First-principles data

r²SCAN run on HfCuAl (P-6m2) finished: unit cell volume = 97.68 Å³, number of formula units Z = 2
PBEsol+D3(BJ) run on Zn2Li2SbP (#115) finished: unit cell volume = 102.8 Å³, number of atoms in the cell = 6
r²SCAN run on ZrHfN2 (#12) finished: unit cell volume = 282.9 Å³, number of formula units Z = 6
GGA-PBE run on B2 MgAg (Pm-3m) finished: unit cell volume (2 atoms) = 37.05 Å³, volume per atom = 18.53 Å³
r²SCAN run on hcp Hf (P63/mmc) finished: unit cell volume (2 atoms) = 44.67 Å³, volume per atom = 22.34 Å³
r2SCAN+D3(BJ) run on Zr2Ga (P63/mmc) finished: unit cell volume (6 atoms) = 117.7 Å³
PBE+U run on AlMnW2O8 (#7) finished: unit cell volume (Z = 2) = 269.3 Å³
optB88-vdW run on InNaTe2 (#122) finished: unit cell volume = 616.2 Å³, number of atoms in the cell = 16
r2SCAN+rVV10 run on Sb2TeBr (#166) finished: unit cell volume (hexagonal axes, 24 atoms) = 810.5 Å³
SevenNet-0 (machine-learned potential) run on Cd2Mg2S3Se (#166) finished: unit cell volume (hexagonal axes, 24 atoms) = 479.3 Å³
WC run on Cd3Mg2S5 (#119) finished: unit cell volume = 483.1 Å³, number of formula units Z = 2, volume per atom = 24.16 Å³
r2SCAN+rVV10 run on LuSBr (P4/nmm) finished: unit cell volume (6 atoms) = 161.0 Å³
r2SCAN+U+rVV10 run on CuAgCsCl4 (#11) finished: unit cell volume (14 atoms) = 369.3 Å³
GGA-PBEsol run on ZnAgIn2Ba (#107) finished: unit cell volume = 251.0 Å³, number of atoms in the cell = 10
r²SCAN run on VHfN2 (#174) finished: unit cell volume (12 atoms) = 123.1 Å³
PET-OMAD-S (machine-learned potential) run on Mo3Ta (#123) finished: unit cell volume (4 atoms) = 63.32 Å³